DFT results

Crystal & Space group & Theory & Result \\
\hline
(NH₄)₂PdCl₆ (ammonium hexachloropalladate(IV)) & Fm3̄m, No. 225 & the Bethe-Salpeter equation (on r2SCAN's bands) & total oscillator strength of the first bright excitonic transition 0.14 per nm³; singlet-triplet splitting of the lowest excitons 317.3 meV; first bright exciton's oscillator strength in its most strongly absorbed polarisation 0.1 per nm³; S1 exciton binding energy (BSE) 1.062 eV; energy of the first bright exciton relative to the lowest singlet exciton 769 meV \\
CaSn₂F₆ & P1̄, No. 2 & the Bethe-Salpeter equation (on r2SCAN's bands) & total oscillator strength of the first bright excitonic transition 1.40 per nm³; energy of the lowest singlet exciton relative to the lowest triplet 730.1 meV; first bright exciton's oscillator strength in its most strongly absorbed polarisation 4.2 per nm³; S1 exciton binding energy (BSE) 0.937 eV; energy of the first bright exciton relative to the lowest singlet exciton 358 meV \\